First-principles data

Compound  Symmetry  Method  Remark  Result
SmInTe2  R-3m, no. 166  PBEsol+SOC  another spin order may be lower  M_tot per f.u. 5.49 μB
Cu3BrCl2  P3m1, no. 156  r2SCAN+rVV10  -  net magnetic moment 0.00 μB/formula unit
CsScTeSe  P-3m1, no. 164  r2SCANh  -  total magnetic moment 0.00 μB/formula unit
Bi2Si2O7  P2_1/c, no. 14  r²SCAN  -  total spin moment 0.00 μB per formula unit
InGaBi2  P-4m2, no. 115  GGA-PBEsol  -  M_tot per f.u. 0.00 μB
B2 cobalt monosilicide  -  GGA-PBE  -  magnetic moment per formula unit 0.61 μB
CoZn2  P-3m1  r²SCAN  the magnetic order is undecided  magnetic moment 1.6 μB/formula unit
Hf5MoN6  C2/m, no. 12  r²SCAN  -  total magnetic moment 0.00 μB per formula unit
Lu2MnIr4As3  P-4m2, no. 115  vdW-DF  not the ground state  magnetic moment 2.00 μB per formula unit
Ba3In2O5Cl2  I4/mmm, no. 139  r²SCAN  -  magnetic moment per formula unit 0.00 μB
Li2Sn3Br8  C2/m, no. 12  HSEsol  -  total spin moment 0.00 μB per formula unit
TaNi4Al3  R-3m, no. 166  r2SCAN+rVV10  -  net magnetic moment 0.00 μB/formula unit
Hg2Mn2S3Te  Pm, no. 6  DFT-LDA  -  total spin moment 0.40 μB per formula unit
BaZnOTe  P6_3mc, no. 186  r²SCAN  -  magnetic moment 0.00 μB per formula unit
rock-salt barium sulfide  -  r2SCAN+rVV10  -  net moment 0.00 μB/formula unit
MgPdSi  Pnma, no. 62  r²SCAN  -  magnetic moment 0.00 μB/formula unit